Computed values

In2Ni3S2 shandite; DFT (LDA); unit-cell volume (hexagonal axes, 21 atoms) 318.3 Å³
InB3NP3 (space group Pm, No. 6); BEEF-vdW; unit-cell volume 109.6 Å³; number of formula units Z 1; volume per atom 13.70 Å³
6H-CdI2 (space group P3m1, No. 156); PBEsol+D3(BJ); unit-cell volume 294.3 Å³; number of formula units Z 3
Al4TlP3S2 (space group P-4m2, No. 115); rev-vdW-DF2; unit-cell volume (10 atoms) 218.0 Å³
rock salt HfN; r2SCAN+SOC; unit-cell volume 91.87 Å³; number of formula units Z 4
InCaAsO (space group P63mc, No. 186); TPSSh; unit-cell volume 171.8 Å³; number of atoms in the cell 8; volume per atom 21.48 Å³
anti-ThCr2Si2-type BiLa2O2; vdW-DF; unit-cell volume (10 atoms) 250.6 Å³
InLiPCl (space group R3m, No. 160); CHGNet 0.3.0+D3(BJ) (machine-learned potential); unit-cell volume (hexagonal axes, 12 atoms) 248.1 Å³